Calculated properties

| crystal | space group | functional | result |
|---|---|---|---|
| NbNiRuZn | I-4m2 | r2SCAN | field gradient Vzz (Zn) 0.01 ×10²¹ V/m² |
| La2V2N5 | P1 | r2SCAN | distance to the next valence band of its spin 0.01 eV |